Computed values

SrMg2P2 in I4/mmm / TM / cell volume V (10 atoms) 220.0 Å³
tungsten diselenide in R-3m / rVV10 / cell volume V (hexagonal axes) 189.8 Å³ / number of atoms in the cell 9